| formula | symmetry | system | theory | remark | result |
|---|---|---|---|---|---|
| Tl2ZnCoF6 | Fm-3m | - | r2SCAN+U | - | mean Bader basin volume (Tl) 24.0 Å³; mean Bader basin volume (Zn) 8.5 Å³; mean Bader basin volume (Co) 9.1 Å³; mean Bader basin volume (F) 12.5 Å³ |
| Mg4VO5 | I4/m | - | r2SCAN+U | without scattering by spins | lattice thermal conductivity along a at 300 K by the Boltzmann equation in r2SCAN+U 33.17 W/(m K); lattice thermal conductivity along b at 300 K by the Boltzmann equation in r2SCAN+U 33.17 W/(m K); lattice thermal conductivity along c at 300 K by the Boltzmann equation in r2SCAN+U 34.45 W/(m K); lattice thermal conductivity in its best direction at 300 K by the Boltzmann equation in r2SCAN+U 34.45 W/(m K); mean lattice thermal conductivity with one isotope of each element at 300 K by the Boltzmann equation in r2SCAN+U 35.35 W/(m K) |
| Sb₄O₂S₂TeSe | Cm | under uniaxial strain of +2% in the [010] direction | GW (G0W0@r2SCAN) | - | calculated smallest direct gap 1.413 eV |
| SrNi2Ge2 | I4/mmm | - | DFT (PBEsol) | - | density of states within about 0.2 eV of the Fermi level 0.635 states/eV per atom |
| LaNb₂Al₄ | I4/mmm | - | DFT (r2SCAN) | - | shear modulus 56.7 GPa; Young's modulus 144 GPa; Poisson ratio 0.27; density 5.29 g/cm³; hydrostatic bulk modulus 104 GPa; universal anisotropy index 0.47 |
| Sc4Zr3TaN8 | R-3m | - | DFT (r2SCAN) | - | absorption of a small sphere in water (400 to 700 nm) 47 μm²/μm³; absorption of a small sphere in water (700 to 1350 nm) 2.8 μm²/μm³ |
| LaNi₂Ge₂ | I4/mmm | - | DFT (r2SCAN) | - | electrons per atom (filled shells, La 5d) 2.2; band centre from the Fermi level (filled shells, La 5d) -2.69 eV; electrons per atom (filled shells, La 4f) 0.2; band centre from the Fermi level (filled shells, La 4f) -1.99 eV; electrons per atom (filled shells, Ni 3d) 8.9; band centre from the Fermi level (filled shells, Ni 3d) -1.91 eV |
| CoIr₇ | Fm3̄m | - | PBEsol+DMFT at 600 K with a fixed double counting, paramagnetic | - | paramagnet's gap by DMFT 0.0 eV; mass enhancement by DMFT 1.25; electronic heat capacity coefficient γ by DMFT, per formula unit 35.2 mJ/(mol K²); largest instantaneous local moment along one axis by DMFT 1.60 μB; paramagnet's largest lasting local moment along one axis by DMFT 0.70 μB |
| C₂H₄N₈O₂Zn | C2/c | - | r2SCAN+rVV10 shifted to the HSE06 gap | - | onset of direct absorption at 1 per μm 5.78 eV; calculated onset above band gap 0.14 eV; onset of direct absorption at 10 per μm 5.81 eV; direct absorption at 589 nm 0.00 per μm; efficiency of an ideal solar cell 0.5 μm thick by direct absorption 0.0 % |
| FeInTe2 | Fdd2 | - | hybrid DFT (HSE06) | - | calculated least direct gap 0.94 eV; calculated band gap with spin-orbit coupling 0.78 eV |
| Y₄RuIr | C2/c | - | DFT (r2SCAN) | - | electrons per atom (filled shells, Y 4d) 2.0; band centre from the Fermi level (filled shells, Y 4d) -2.08 eV; electrons per atom (filled shells, Ru 4d) 7.6; band centre from the Fermi level (filled shells, Ru 4d) -2.08 eV; electrons per atom (filled shells, Ir 5d) 8.1; band centre from the Fermi level (filled shells, Ir 5d) -2.74 eV |
| Ca₂Sb₂S₅ | P2₁/c | Te_{Sb} center, Wyck. 4e, frac. coords [0.38, 0.66, 0.95] | r2SCAN+rVV10 with HSE06 band edges | further charges may be stable | transition level above valence band (+1/-1) 1.19 eV; transition level below conduction band (+1/-1) 0.96 eV; transition level above valence band (-1/-3) 1.54 eV; transition level below conduction band (-1/-3) 0.60 eV |